Simulation summary

## C₁₈H₂₀Cu₂I₂N₂O₄S₂ in P1̄, no. 2
r2SCAN+rVV10 results
I-site Vzz: 24.0 ×10²¹ V/m²
(Vxx − Vyy)/Vzz at the I site: 0.99
unsigned quadrupole coupling constant (QCC) of I: 400 MHz
highest-frequency I NQR line: 106 MHz